Calculated properties

## MnFe3PtNi [Pmm2, #25]
r2SCAN results
remark: doubtful
unit-cell volume (6 atoms): 77.38 Å³

## Ca2ZnWO6 [R3, #146]
HSE06 results
unit-cell volume (hexagonal axes): 360.6 Å³
number of atoms in the cell: 30

## Hg24Zn7RuSe32 [Fmm2, #42]
r²SCAN+rVV10 results
unit-cell volume (Z = 4): 6958 Å³
volume per atom: 27.18 Å³

## RbK4Ba [P-3m1, #164]
revTPSS results
unit-cell volume: 450.2 Å³
number of formula units Z: 1

## MnCo [Amm2, #38]
LDA results
unit-cell volume: 38.93 Å³
number of atoms in the cell: 4

## CaGdCoNi3 [R3m, #160]
r2SCAN results
unit-cell volume (hexagonal axes): 277.6 Å³
number of atoms in the cell: 18

## Lu7Pt2Sb2 [Imm2, #44]
PBE results
unit-cell volume: 567.2 Å³
number of atoms in the cell: 22

## BS [Fmm2, #42]
rev-vdW-DF2 results
unit-cell volume (Z = 8): 220.0 Å³
volume per atom: 13.75 Å³

## CrZrV2O6 [R3, #146]
r2SCAN results
unit-cell volume (hexagonal axes): 322.5 Å³
number of formula units Z: 3
volume per atom: 10.75 Å³

## HfTaGe2 [P4/mmm]
MACE-MPA-0 (machine-learned potential) results
unit-cell volume: 74.80 Å³
number of atoms in the cell: 4
volume per atom: 18.70 Å³

## AgInSeTe [Cc, #9]
LDA results
unit-cell volume (16 atoms): 461.5 Å³

## Ba3SrGa4Si4 [P-6m2, #187]
MS-PBEl results
unit-cell volume: 315.4 Å³
number of formula units Z: 1

## LiBa2CuP2 [P-6m2, #187]
PET-OMat-S (machine-learned potential) results
unit-cell volume: 147.9 Å³
number of atoms in the cell: 6
volume per atom: 24.64 Å³

## SrCdZnAs2 [P3m1]
PBE results
unit-cell volume: 125.7 Å³
number of formula units Z: 1
volume per atom: 25.15 Å³

## fluorite-type PtGa2 [Fm-3m, #225]
r2SCAN results
unit-cell volume: 209.1 Å³
number of atoms in the cell: 12

## orthorhombic LaInO3
SevenNet-0+D3(BJ) (machine-learned potential) results
unit-cell volume (20 atoms): 284.0 Å³

## CdZnSSe [R3m, #160]
PET-OMAD-S (machine-learned potential) results
unit-cell volume (hexagonal axes): 281.6 Å³
number of atoms in the cell: 12

## Er2MnGe3 [Fddd, #70]
PBE results
unit-cell volume (96 atoms): 1917 Å³

## PdSe [R3m, #160]
r2SCAN results
unit-cell volume (hexagonal axes, Z = 9): 346.4 Å³
volume per atom: 19.24 Å³

## SeCl4 [C2/c]
revPBE results
remark: it relaxed far from the starting structure
unit-cell volume: 4049 Å³
number of atoms in the cell: 80

## Co4N [Pm-3m, #221]
r²SCAN+rVV10 results
unit-cell volume: 50.38 Å³
number of formula units Z: 1

## Ag2CdI4 [I-42m, #121]
HSE06 results
unit-cell volume (14 atoms): 559.0 Å³

## LuScIr2 [Fm-3m, #225]
PBE results
unit-cell volume: 286.7 Å³
number of atoms in the cell: 16

## CoFePtNi [P2/m, #10]
PET-OMat-S (machine-learned potential) results
unit-cell volume: 50.08 Å³
number of formula units Z: 1

## NiB12S11O54 [P1]
r²SCAN+rVV10 results
unit-cell volume (Z = 1): 819.8 Å³

## Y6Pt7Zn [R-3, #148]
r2SCAN results
unit-cell volume (hexagonal axes, 42 atoms): 862.3 Å³

## Sc5MgSi [C2/m, #12]
r2SCAN results
unit-cell volume: 639.2 Å³
number of formula units Z: 4

## MgVP2O7 [C2, #5]
r²SCAN+U results
unit-cell volume: 240.7 Å³
number of atoms in the cell: 22

## Mo2Pb3Sb [Fmm2, #42]
HSE06 results
unit-cell volume (24 atoms): 521.9 Å³

## ZnTaNi2 [P4/mmm]
HSEsol results
unit-cell volume (4 atoms): 50.10 Å³

## Ge3Sn [P3m1, #156]
PBEsol results
unit-cell volume: 205.6 Å³
number of formula units Z: 2
volume per atom: 25.70 Å³

## LaNi3ZnAl [P2/m]
HSE06 results
unit-cell volume (Z = 1): 93.99 Å³